Calculated properties

| Crystal | Symmetry | Functional | Remark | Result |
|---|---|---|---|---|
| MgAu$_{2}$SnTe$_{4}$ | I$\bar{4}$ | r2SCAN meta-GGA | doubtful: two programs disagree under PBEsol | conventional cell volume (Z = 2) 526.4 Å³; volume per atom 32.90 Å³ |
| CsRbCa2Sb2 | P4mm | MS0 | - | cell volume 259.1 Å³; number of formula units Z 1; volume per atom 43.19 Å³ |
| MgZn5O6 | C222 | PET-OMAD-S (machine-learned potential) | - | cell volume V (24 atoms) 283.6 Å³ |
| sylvanite (AgAuTe$_{4}$) | - | r2SCAN meta-GGA | - | unit cell volume 353.3 Å³; number of atoms in the cell 12 |
| rock-salt sodium chloride | - | vdW-DF2 | - | conventional cell volume (Z = 4) 182.9 Å³; volume per atom 22.86 Å³ |
| HfNbC$_{2}$ | R$\bar{3}$m | DFT (PBE) | - | unit cell volume (hexagonal axes) 143.1 Å³; number of formula units Z 3; volume per atom 11.93 Å³ |
| CaRhGa$_{2}$ | Cmcm | r2SCAN meta-GGA | - | cell volume V 303.8 Å³; number of formula units Z 4 |
| PaSn$_{2}$Se$_{4}$ | Pbam | r²SCAN+rVV10 | - | volume of the unit cell (14 atoms) 431.8 Å³; volume per atom 30.84 Å³ |